First-principles data

Calculations on Pm-3m KMgH3(110) on Pm-3m BaSnO3(110), fit 2 with r2SCAN+rVV10 yield an interfacial work of separation of 2.37 J/m^2, a shortest interatomic distance across the interface of 1.89 Å and a dipole-induced potential shift at the interface of -0.658 eV.
Calculations on the scandium monosulfide (100)/cubic zirconia(111) interface with r2SCAN+rVV10 (remark: this method failed a lab check: work of separation) yield an interfacial work of separation of 0.718 J/m^2.
Calculations on the molybdenum(110)/tin(100) interface with r2SCAN+rVV10 yield an interfacial work of separation of 3.24 J/m^2, a shortest interatomic distance across the interface of 2.77 Å and a junction contact potential of 0.593 eV.
Calculations on the CuAu(101)–osmium dioxide (110) interface with r2SCAN+rVV10 yield an interfacial work of separation of 1.61 J/m^2, a work of adhesion (capped at twice the metal surface energy) of 1.61 J/m^2, a contact angle of 82 degrees and an equilibrium interface separation deq of 1.63 Å.
Calculations on the Ti3B4(001)/titanium nitride (100) interface with r2SCAN+rVV10 yield an interfacial work of separation of 1.93 J/m^2, a shortest interatomic distance across the interface of 2.19 Å and a junction contact potential of 1.01 eV.
With r2SCAN+rVV10, we obtain for the hexagonal niobium nitride (10-11)/arsenic trisulfide (010) interface (remark: this method failed a lab check: work of separation) an interfacial work of separation of 2.87 J/m^2.
Calculations on the rubidium iodide (100)/bismuth oxyiodide (001) interface with r2SCAN+rVV10 yield an interfacial work of separation of 0.17 J/m^2, a shortest interatomic distance across the interface of 3.83 Å and a dipole-induced potential shift at the interface of 0.04 eV.
With r2SCAN+rVV10, we obtain for I-42d CdSnAs2(100) on C2/m Ga2O3(100) an interfacial work of separation of 0.247 J/m^2, a shortest interatomic distance across the interface of 2.74 Å and a dipole-induced potential shift at the interface of -0.635 eV.
With r2SCAN+rVV10, we obtain for the silicon(100)/cadmium cyanamide (01-12) interface an interfacial work of separation of 1.37 J/m^2, a shortest interatomic distance across the interface of 1.79 Å and a dipole-induced potential shift at the interface of 1.40 eV.
Calculations on the zirconium(0001)–ZrO2-terminated barium zirconate (001) interface with r2SCAN+rVV10 (remark: this method failed a lab check: a work of adhesion's change between two substrates) yield an interfacial work of separation of 1.94 J/m^2, a work of adhesion (capped at twice the metal surface energy) of 1.94 J/m^2 and a contact angle of 90.4 degrees.
With r2SCAN+rVV10, we obtain for the tantalum nitride (10-10) (P-62m)/lanthanum scandate (001) interface (remark: this method failed a lab check: work of separation) an interfacial work of separation of 2.20 J/m^2.
With r2SCAN+rVV10, we obtain for Cr(110) on AlF3(10−10) (rhombohedral trifluoride structure) (remark: this method failed a lab check: a work of adhesion's change between two substrates) an interfacial work of separation of 1.04 J/m^2, a work of adhesion (capped at twice the metal surface energy) of 1.04 J/m^2 and a contact angle of 132 degrees.
With r2SCAN+rVV10, we obtain for the gold(110)/rubidium oxide (110) interface, lattice match 3 (remark: this method failed a lab check: work of separation) an interfacial work of separation of 1.31 J/m^2.
With r2SCAN+rVV10, we obtain for the rhombohedral alumina(0001)/hafnium disulfide (0001) interface an interfacial work of separation of 0.420 J/m^2, a shortest interatomic distance across the interface of 2.64 Å and a dipole-induced potential shift at the interface of 0.372 eV.
With r2SCAN+rVV10, we obtain for the molybdenum monoboride (001)/tetragonal lead titanate (100) interface (remark: this method failed a lab check: work of separation) an interfacial work of separation of 1.66 J/m^2.
Calculations on the SrGa2Te4(010)/magnesium bromide (0001) interface with r2SCAN+rVV10 yield an interfacial work of separation of 0.199 J/m^2, a shortest interatomic distance across the interface of 3.45 Å and a dipole-induced potential shift at the interface of 0.348 eV.